Compound & Symmetry & Theory & Result \\
\hline
Ni2In-type calcium fluoride & - & PET-MAD-S 1.6 (machine-learned potential) & unit cell volume (6 atoms) 72.05 Å³ \\
Co3S4 & Fd-3m & MACE-MPA-0 (machine-learned potential) & unit cell volume (56 atoms) 800.2 Å³ \\
Nb6RuSn & Pm-3 & HSEsol & unit cell volume (8 atoms) 137.4 Å³; volume per atom 17.17 Å³ \\
marcasite-type iron diselenide & #58 & GGA-PBEsol & unit cell volume (Z = 2) 95.49 Å³ \\
Nb$_4$CN & #119 & GGA-PBEsol & unit cell volume (Z = 2) 164.8 Å³; volume per atom 13.74 Å³ \\
BiGaSe2Te & R3m & PBE+D3(BJ) & unit cell volume (hexagonal axes) 398.8 Å³; number of atoms in the cell 15 \\
iron(II) fluoride & #12 & r2SCAN+U & unit cell volume 229.0 Å³; number of atoms in the cell 18 \\
Ag$_{16}$Ga$_8$Al$_8$TeSe$_{31}$ & #1 & HSEsol & unit cell volume 1551 Å³; number of atoms in the cell 64 \\
Cu$_3$TeS$_3$F & #160 & PBEsol+D3 & unit cell volume (hexagonal axes, 24 atoms) 423.0 Å³; volume per atom 17.63 Å³ \\
Ti$_7$Cr & #139 & r2SCAN+rVV10 & unit cell volume (Z = 2) 258.6 Å³ \\
Li$_5$Mn$_3$F$_{12}$ & #1 & r2SCAN+U & unit cell volume (20 atoms) 219.8 Å³ \\
Zn$_5$HgSe$_6$ & #156 & LDA & unit cell volume 269.2 Å³; number of formula units Z 1 \\
CuHg2InTeS3 & P1 & r²SCAN & unit cell volume 204.9 Å³; number of atoms in the cell 8; volume per atom 25.62 Å³ \\
La$_2$Ag$_3$AlSn$_4$ & #115 & LDA & unit cell volume 230.9 Å³; number of atoms in the cell 10 \\
TaCo3B2 & R-3m & r²SCAN & unit cell volume (hexagonal axes, Z = 9) 514.6 Å³ \\
MgBe$_2$N$_2$ & #70 & GGA-PBE & unit cell volume 318.8 Å³; number of formula units Z 8 \\
Ca$_2$TiSnO$_6$ & #14 & r²SCAN & unit cell volume 235.0 Å³; number of atoms in the cell 20 \\
Rh$_3$Zn & #47 & vdW-DF-cx & unit cell volume (4 atoms) 54.40 Å³ \\
Mo$_2$Ni & #140 & r²SCAN & unit cell volume 167.7 Å³; number of formula units Z 4 \\
TiTa$_2$V$_2$C$_4$As & #194 & GGA-PBEsol & unit cell volume 220.0 Å³; number of atoms in the cell 20; volume per atom 11.00 Å³ \\
AuCl$_6$F$_2$ & #2 & r2SCAN+rVV10 & unit cell volume 199.6 Å³; number of formula units Z 1 \\
Rb$_4$BeAs$_2$ & #166 & r²SCAN & unit cell volume (hexagonal axes) 810.8 Å³; number of formula units Z 3; volume per atom 38.61 Å³ \\
Y$_3$Co$_6$Sn$_5$ & #71 & r²SCAN & unit cell volume 532.6 Å³; number of formula units Z 2; volume per atom 19.02 Å³ \\
tripotassium phosphate & #62 & r²SCAN & unit cell volume (Z = 4) 536.0 Å³; volume per atom 16.75 Å³ \\
Sc$_2$Ti$_3$B$_2$C$_4$ & #194 & r²SCAN & unit cell volume (22 atoms) 232.3 Å³ \\
RbMg$_4$As$_3$ & #123 & HSE & unit cell volume (Z = 1) 210.6 Å³ \\
Mn$_3$Pd$_2$Pt$_3$ & #65 & r²SCAN & unit cell volume (16 atoms) 237.1 Å³ \\
CuPt & #166 & GGA-PBEsol & unit cell volume (hexagonal axes, Z = 6) 161.0 Å³; volume per atom 13.42 Å³ \\
BiCrCl$_6$ & #5 & r2SCAN+U+rVV10 & unit cell volume 426.1 Å³; number of formula units Z 2 \\
HfTa3SiC2 & Cmcm & HSE03 & unit cell volume (28 atoms) 387.2 Å³ \\
LaSnSbO6 & P312, no. 149 & MACE-MPA-0 (machine-learned potential) & unit cell volume (Z = 1) 131.5 Å³ \\
pyrite-type platinum dioxide & - & GGA-PBEsol & unit cell volume 118.1 Å³; number of formula units Z 4 \\